tetragonal Pt₃Ge (101)/hexagonal gallium(II) sulfide (0001); r²SCAN+rVV10; d_min (film–substrate): 2.44 angstrom; interface dipole (ID): 0.98 eV